| Compound | Symmetry | Functional | Mean longitudinal polar phonon [meV] |
|---|---|---|---|
| AsS2 | P21 | r2SCAN+rVV10 and r2SCAN | 26 |